Computed values

intermetallic V8Al3 in C2/m
functional: DFT (r2SCAN)
worst-axis resistivity scaling figure of merit ρ0 × λ: 40.2 ×10⁻¹⁶ Ω m²

intermetallic Mg2Au9 in C2/m
functional: DFT (r2SCAN)
worst-axis resistivity scaling figure of merit ρ0 × λ: 14.8 ×10⁻¹⁶ Ω m²

chromium zinc carbide Cr2ZnC in P6_3/mmc
functional: DFT (r2SCAN)
worst-axis resistivity scaling figure of merit ρ0 × λ: 82.4 ×10⁻¹⁶ Ω m²

SrCaRhZn in R3m
functional: r2SCAN+rVV10
worst-axis resistivity scaling figure of merit ρ0 × λ: 17.7 ×10⁻¹⁶ Ω m²